DFT results

[r²SCAN] Y5S7 (C2/m, no. 12), (001) facet, top layer S, then Y: average surface energy = 0.65 J m-2, isotropic part of the mean tensile surface stress = -0.7 N/m
[r²SCAN] Cu2ZnSnSe3S (P1, no. 1), (1-10) facet, top layer CuSe, then ZnSe and, on the other side, top layer CuSnSeS, then ZnSe: average surface energy = 0.50 J m-2, isotropic part of the mean tensile surface stress = 0.5 N/m
[r²SCAN] trigonal V6C5, (0001) facet, top layer 3 V, then 3 C and, on the other side, top layer 2 C, then 3 V: average surface energy = 3.82 J m-2, isotropic part of the mean tensile surface stress = 0.0 N/m
[r²SCAN] La3WO6(BO3) (P63), (11-21) surface, ending in O over O2B and, on the other side, ending in O over 3 O: average surface energy = 0.91 J m-2, isotropic part of the mean tensile surface stress = 1.2 N/m
[r²SCAN] NbCuGa2 (P4/mmm, no. 123), (100) facet, top layer NbGa, then CuGa and, on the other side, top layer CuGa, then NbGa: average surface energy = 1.76 J m-2, isotropic part of the mean tensile surface stress = 2.6 N/m
[r²SCAN] MnBe2 (P6_3/mmc, no. 194), (10-11) facet, top layer MnBe, then Be and, on the other side, top layer Mn, then 2 Be: average surface energy = 2.78 J m-2, isotropic part of the mean tensile surface stress = 0.4 N/m
[r²SCAN] Ag3Zn5 (Cmmm, no. 65), (001) facet, top layer Ag2Zn2, then AgZn3 and, on the other side, top layer AgZn3, then Ag2Zn2: average surface energy = 0.91 J m-2, isotropic part of the mean tensile surface stress = 2.6 N/m
[r²SCAN] A15 V3Au (Pm-3n, no. 223), (100) facet, top layer V2Au, then V and, on the other side, top layer V, then V2Au: average surface energy = 2.35 J m-2, isotropic part of the mean tensile surface stress = 1.0 N/m
[r²SCAN] ScMn6Ge6 (P6/mmm, no. 191), (10-10) facet, top layer ScMn2Ge2, then 2 Ge and, on the other side, top layer 2 Ge, then 4 Mn: average surface energy = 1.44 J m-2, isotropic part of the mean tensile surface stress = 0.2 N/m
[r2SCAN+rVV10] Ba7SnBi2O2 (I4/mmm, no. 139), (103) facet, top layer Sn, then Ba and, on the other side, top layer Ba, then BaO: average surface energy = 0.77 J m-2, isotropic part of the mean tensile surface stress = 0.3 N/m
[r²SCAN] SrPd2P2 (I4/mmm), (001) surface, ending in half a plane of P over Sr and, on the other side, ending in half a plane of P over 2 Pd: average surface energy = 0.92 J m-2, isotropic part of the mean tensile surface stress = 0.8 N/m
[r²SCAN] Ta5B2P (I4/mcm, no. 140), (110) facet, top layer half a plane of Ta, then Ta2P2 and, on the other side, top layer half a plane of Ta, then B: average surface energy = 3.26 J m-2, isotropic part of the mean tensile surface stress = 3.6 N/m
[r²SCAN] DyCu4Ag (F-43m, no. 216), (100) facet, top layer half a plane of Cu, then Ag and, on the other side, top layer half a plane of Cu, then Dy: average surface energy = 1.55 J m-2, isotropic part of the mean tensile surface stress = 1.2 N/m
[r2SCAN+rVV10] Ag2CuSnSe4 (I-4, no. 82), (110) facet, top layer half a plane of Se, then AgSn and, on the other side, top layer half a plane of Se, then AgCuSe2: average surface energy = 0.62 J m-2, isotropic part of the mean tensile surface stress = 0.1 N/m
[r²SCAN] Zr2PdSb3 (P-4m2), (101) surface, ending in half a plane of Sb over Sb and Pd and, on the other side, ending in half a plane of Sb over Sb and Zr: average surface energy = 1.15 J m-2, isotropic part of the mean tensile surface stress = 1.2 N/m
[r²SCAN] SmAuGe (P6_3mc, no. 186), (0001) facet, top layer half a plane of Sm, then Au and, on the other side, top layer half a plane of Sm, then Ge: average surface energy = 1.37 J m-2, isotropic part of the mean tensile surface stress = 0.6 N/m
[r²SCAN] G-phase Hf6Co16Si7, (110) facet, top layer half a plane of Co, then 2 Hf and, on the other side, top layer half a plane of Co, then Hf2Co8Si3: average surface energy = 2.53 J m-2, isotropic part of the mean tensile surface stress = 1.6 N/m
[r2SCAN+rVV10] anti-Th3P4-type La4Bi3, (211) facet, top layer La, then La and Bi and, on the other side, top layer La, then Bi: average surface energy = 0.94 J m-2, isotropic part of the mean tensile surface stress = 0.4 N/m
[r²SCAN] ZrAuZnSn (Pmmm, no. 47), (010) facet, top layer ZrZn, then AuSn and, on the other side, top layer AuSn, then ZrZn: average surface energy = 1.41 J m-2, isotropic part of the mean tensile surface stress = 1.5 N/m
[r²SCAN] CaW2O6 (Pmn2_1, no. 31), (100) facet, top layer 2 O, then 2 W and, on the other side, top layer CaO2, then 2 O: average surface energy = 1.28 J m-2, isotropic part of the mean tensile surface stress = 0.5 N/m
[r²SCAN] Ta2CrB2 (P4/mbm, no. 127), (110) facet, top layer half a plane of B, then Ta and, on the other side, top layer half a plane of B, then Ta2B2: average surface energy = 4.01 J m-2, isotropic part of the mean tensile surface stress = 3.9 N/m
[r²SCAN] Ti8S3 (C2/m), (001) surface, ending in S over Ti and, on the other side, ending in S over Ti and Ti: average surface energy = 1.78 J m-2, isotropic part of the mean tensile surface stress = 1.0 N/m
[r²SCAN] Cu7Si (Fm-3m), (111) surface, ending in Cu3Si over 4 Cu and, on the other side, ending in 4 Cu over Cu3Si: average surface energy = 1.43 J m-2, isotropic part of the mean tensile surface stress = 2.6 N/m
[r²SCAN] Sc5Ge3 (P6_3/mcm, no. 193), (10-10) facet, top layer ScGe, then Sc and, on the other side, top layer Sc, then Sc and Ge: average surface energy = 1.59 J m-2, isotropic part of the mean tensile surface stress = 0.8 N/m
[r²SCAN] Cu2Cr3TaS8 (R-3m, no. 166), (0001) facet, top layer half a plane of S, then Cu and, on the other side, top layer half a plane of S, then S: average surface energy = 1.09 J m-2, isotropic part of the mean tensile surface stress = -0.1 N/m
[r²SCAN] CuAu-type NbIr, (001) facet, top layer Ir, then Nb and, on the other side, top layer Nb, then Ir: average surface energy = 3.20 J m-2, isotropic part of the mean tensile surface stress = 2.6 N/m
[r²SCAN] L12 HfIr3, (110) facet, top layer 2 Ir, then HfIr and, on the other side, top layer HfIr, then 2 Ir: average surface energy = 2.97 J m-2, isotropic part of the mean tensile surface stress = 2.1 N/m
[r²SCAN] SrPd2Sb2 (P4/nmm), (001) surface, ending in Sr over Sb and, on the other side, ending in Pd over 2 Sb: average surface energy = 0.89 J m-2, isotropic part of the mean tensile surface stress = -0.2 N/m
[r²SCAN] Mg2Rh3Sb2 (R3m, no. 160), (10-11) facet, top layer Sb, then Rh, Mg, Rh, Sb and Rh and, on the other side, top layer Mg, then Rh, Sb, Rh, Mg and Rh: average surface energy = 1.28 J m-2, isotropic part of the mean tensile surface stress = 1.1 N/m
[r²SCAN] Dy2Sn2O7 (Fd-3m), (211) surface, ending in half a plane of DySnO over O: average surface energy = 1.97 J m-2, isotropic part of the mean tensile surface stress = 0.7 N/m
[r²SCAN] Cr3GeC (Cmcm), (001) surface, ending in CrGe over Cr and, on the other side, ending in Cr over C: average surface energy = 1.83 J m-2, isotropic part of the mean tensile surface stress = 2.4 N/m
[r²SCAN] ZrNb3(PO4)6 (R3), (10-14) surface, ending in Nb2O4 over O and, on the other side, ending in ZrNbO4 over O: average surface energy = 1.17 J m-2, isotropic part of the mean tensile surface stress = 0.3 N/m